* TiAl2/AlP(001) Schottky contact: DFT (r2SCAN) energy per unit interface area 0.97 J m⁻²
* NdMg2(100)/Si(100): r2SCAN+rVV10 with HSE06 band edges (remark: this method failed a lab check: a barrier's change between two metals on one substrate; 4f levels left out) Ec − EF at the interface 0.256 eV, EF − Ev at the interface 0.860 eV
* CoNi2Zn (space group I4/mmm): DFT (r2SCAN) lattice constant a 3.607 angstrom, c-axis lattice parameter 6.893 angstrom, volumetric mass density 8.949 g/cm³, mean nearest-neighbour distance 2.495 angstrom, minimum distance between any two atoms 2.495 angstrom
* Al3Au3Sr (space group Pmmn, No. 59): DFT (r2SCAN) width of the hyperbolic region 0.00 eV, mean imaginary dielectric constant ε₂ due to interband transitions at wavelengths of 800 to 2500 nm 51